r2SCAN+rVV10 gives Rb2I2Br5 (P1, triclinic) a ⟨q_Bader⟩(Rb) of 0.87 e, a ⟨q_Bader⟩(I) of 0.30 e and a ⟨q_Bader⟩(Br) of -0.46 e. r²SCAN predicts that K2SrVB5O12 (P21) has a ⟨q_Bader⟩(K) of 0.88 e, a ⟨q_Bader⟩(Sr) of 1.68 e, a ⟨q_Bader⟩(V) of 2.23 e, a ⟨q_Bader⟩(B) of 2.43 e and a ⟨q_Bader⟩(O) of -1.49 e.